Simulation summary

At the HSE level, C11H10N2O4 (space group P-1) shows a computed bandgap of 3.91 eV.

According to HSE06 + SOC, electrons in AlTaO4 (space group Pbcn) has a maximum power factor divided by relaxation time at 300 K of 13 ×10¹⁰ W/(m K² s), a maximum power factor divided by relaxation time at 600 K of 24 ×10¹⁰ W/(m K² s) and a maximum power factor divided by relaxation time at 900 K of 29 ×10¹⁰ W/(m K² s).

According to r2SCAN with HSE06 band edges, F at the Se position (F(Se)) in Ag5(PO4)Se (space group P4/nmm) (in the growth regime where the defect forms most readily) has a ΔE_f(q = +1) with the Fermi energy at the VBM of 0.77 eV, a ΔE_f(q = 0) with the Fermi energy at the VBM of 1.26 eV and a ΔE_f(q = -1) with the Fermi energy at the VBM of 1.93 eV.

According to r²SCAN, BaCa2ZnO4 (space group Cmcm) has an electric field gradient (EFG) V_zz at barium nuclei of -5.76 ×10²¹ V/m², an EFG asymmetry (Ba) of 0.93, a magnitude of C_Q(Ba) of 32.9 MHz, a highest nuclear quadrupole resonance frequency of barium of 18.7 MHz, an electric field gradient (EFG) V_zz at calcium nuclei of 1.25 ×10²¹ V/m² and an EFG asymmetry (Ca) of 0.12.

At the HSE06+D3(BJ) level, ZrTe2S6 (space group C2/m) shows a wavenumber of the lowest-lying optical phonon at the Brillouin zone centre (negative if imaginary) of -91.63 cm-1.

At the r2SCAN+rVV10 with HSE06 band edges level, Ag on Sn's site in Ag2SnTe2Se (space group Cmc21) (in the growth that favours it most) (remark: further charges may be stable) shows a ΔE_f(q = 0) with the Fermi energy at the VBM of 1.34 eV, a ΔE_f(q = -1) with the Fermi energy at the VBM of 1.52 eV, a ΔE_f(q = -2) with the Fermi energy at the VBM of 1.95 eV and a ΔE_f(q = -3) with the Fermi energy at the VBM of 3.24 eV.

At the r²SCAN level, Mn5Fe5Si6 (space group Amm2) shows a rigidity modulus of 81 GPa.

At the r2SCAN with HSE06 band edges level, O-terminated diamond (001) with a VNi2Ga overlayer (remark: this method failed its lab check) shows a Φ_Bn of 3.05 eV and a Φ_Bp of 2.25 eV.